DFT results

When electrons in Cu2CdSnSeS3 (Cm, No. 8) is calculated with HSE06 with spin–orbit coupling, the S (600 K, doping 1e+18 cm⁻³) is -334 uV/K, the S (600 K, doping 1e+19 cm⁻³) is -157 uV/K and the S (600 K, doping 1e+20 cm⁻³) is -53 uV/K.